Within DFT-r2SCAN, NbNiSb (space group Pnma, No. 62) is found to have a mean Bader basin volume (Nb) of 15.7 Å³, a mean Bader basin volume (Ni) of 13.4 Å³ and a mean Bader basin volume (Sb) of 20.5 Å³. Within DFT-r2SCAN, VFeRuIr (space group Pmmm, No. 47) is found to have a mean Bader basin volume (V) of 8.9 Å³, a mean Bader basin volume (Fe) of 10.2 Å³, a mean Bader basin volume (Ru) of 15.6 Å³ and a mean Bader basin volume (Ir) of 18.1 Å³.